compound & symmetry & functional & result \\
\hline
Zr5Sb3O & P63/mcm & r2SCAN & unit cell volume 353.2 Å³; number of atoms in the cell 18; volume per atom 19.62 Å³ \\
rhombohedral Bi & R-3m & r2SCAN & unit cell volume (hexagonal axes, 6 atoms) 220.1 Å³ \\
trigonal Ga$_3$InTe$_4$ & P3m1, #156 & r²SCAN+D3(BJ) & unit cell volume 253.4 Å³; number of atoms in the cell 8 \\
Rb2LiSbI6 & Fm-3m & r2SCAN & unit cell volume (Z = 4) 1699 Å³ \\